Within HSE06, BaVMnP2 (I-4m2) (-0.75% biaxial strain in the (001) plane) (remark: doubtful) is found to have a net magnetization of 0.40 μB/atom.